DFT results

## orthorhombic silver magnesium platinum oxide (AgMgPt2O6) (space group Cmmm)
r²SCAN results
CV,m at 50 K: 28 J/(mol K)
CV,m at 100 K: 73 J/(mol K)
CV,m at 200 K: 143 J/(mol K)
CV,m at 298 K: 185 J/(mol K)
CV,m at 600 K: 229 J/(mol K)
CV,m at 1000 K: 242 J/(mol K)